DFT results

crystal & symmetry & method & remark & result \\
\hline
hexagonal tripotassium bismuthide & P63/mmc, #194 & r²SCAN+rVV10 & has imaginary modes & most imaginary phonon frequency -16 cm-1; highest phonon frequency 141 cm-1; highest longitudinal phonon frequency at gamma 133 cm-1 \\
CaTi2F10 & C2 & r2SCAN & has imaginary modes & most imaginary phonon frequency -21 cm-1; highest phonon frequency 796 cm-1; highest longitudinal phonon frequency at gamma 796 cm-1 \\
BaZrGe3O9 & P-6c2, #188 & r2SCAN & has imaginary modes & most imaginary phonon frequency -11 cm-1; highest phonon frequency 922 cm-1 \\
BaMgF4 & Cmcm & r2SCAN & has imaginary modes & most imaginary phonon frequency -72 cm-1; highest phonon frequency 611 cm-1; highest longitudinal phonon frequency at gamma 611 cm-1 \\